- Cd3 Cl2 O6 Te2 (No. 12): r²SCAN+rVV10 distance to the next valence band 0.32 eV
- RbPt3AlO8 (rubidium platinum aluminum oxide) (No. 8): r2SCAN distance to the next valence band 0.17 eV